Calculated properties

In4P3As (R3m), (11-20) surface, 10.5 Å film by PBEsol => surface energy 0.64 J/m2
Si0.84Ca0.16O0.38N0.97 glass by r2SCAN (remark: a learned potential made the glass) => static dielectric constant 8.934
Ba2IrNiCd4 (Amm2, no. 38) by SevenNet-l3i5 (machine-learned potential) (remark: without LO-TO splitting) => top optical phonon 133 cm-1
Y2B3C2 (Cmmm, no. 65) by r2SCAN => wavelength (dip in reflectance) 500 nm, reflectance (dip in reflectance) 29 %